| Formula | Space group | Method | Result |
|---|---|---|---|
| BaCaLa<sub>2</sub>O<sub>2</sub>F<sub>6</sub> | R3m, rhombohedral | r²SCAN | proportion of the positive part of the thermal expansion coefficient α at 300 K cancelled by phonons with Grüneisen parameter γ < 0, from the r2SCAN functional 1 %; mean linear thermal expansion coefficient at 300 K within the full quasi-harmonic approximation (r2SCAN) 18.6 ×10⁻⁶ K⁻¹; absolute deviation of the average CLTE at 300 K from 17 × 10⁻⁶/K, calculated with r²SCAN 0.4 ×10⁻⁶ K⁻¹ |
| Ba<sub>3</sub>CrN<sub>3</sub> | P6<sub>3</sub>/m, hexagonal | r²SCAN | proportion of the positive part of the thermal expansion coefficient α at 300 K cancelled by phonons with Grüneisen parameter γ < 0, from the r2SCAN functional 2 %; mean linear thermal expansion coefficient at 300 K within the full quasi-harmonic approximation (r2SCAN) 14.1 ×10⁻⁶ K⁻¹ |